First-principles data

Compound & Symmetry & Case & Method & Result \\
\hline
GeTe(11$\bar{2}$0) [R3m]/Rb$_{2}$HgO$_{2}$(001) [I4/mmm] & - & - & r2SCAN+rVV10 & work of separation 0.223 J m⁻²; d$_{min}$ (film–substrate) 3.73 Å; interface dipole Δ 1.31 eV \\
Zr2V2Ru & I4/mmm & - & r²SCAN & formation energy -0.3 eV/atom \\
Fr$_{2}$AuSbCl$_{6}$ & No. 225 & - & r2SCAN+rVV10 shifted to the HSE06 gap & 589 nm absorption coefficient due to k-conserving transitions 0.00 per μm; ideal solar conversion efficiency of a 0.5 micron thick PV cell without phonon-assisted absorption 5.1 % \\
Cu$_{2}$TiS$_{3}$ (copper titanium sulfide) & No. 12 & (100) facet, terminated by Cu over S, from the bulk band edges & HSE06 & surface ionization potential (IP) 5.3 eV \\